First-principles data

When Cd₄HgS₄Te (space group Imm2) is calculated with Stillinger-Weber (force field), the unit cell volume is 530.5 Å³, the number of formula units Z is 2 and the volume per atom is 26.52 Å³.
When ZnS₂ (space group Pa3̄) is calculated with optB86b-vdW, the cell volume V (Z = 4) is 210.6 Å³ and the volume per atom is 17.55 Å³.
We ran PBE+D3(BJ) on VSnSe₄ (space group P3m1) and found that its unit cell volume (6 atoms) is 135.4 Å³.
We ran Stillinger-Weber (force field) on Cd₃Zn₃S₂Se₄ (space group P3m1) and found that its volume of the unit cell (12 atoms) is 289.8 Å³.
When monoclinic Sr₂MnMoO₆ is calculated with r²SCAN, the unit-cell volume (Z = 2) is 253.6 Å³.
When TlOH (space group Cmc21) is calculated with HSE06+D3, the volume of the conventional unit cell is 203.2 Å³ and the number of atoms in the cell is 12.
We ran r²SCAN on Na₂Th₈(CN₂)₅N₈ (space group R3̄m) and found that its unit cell volume (hexagonal axes) is 1601 Å³ and its number of atoms in the cell is 99.
We ran r2SCAN+rVV10 on C11H11N3O2 (space group Cc) and found that its unit cell volume (108 atoms) is 995.8 Å³.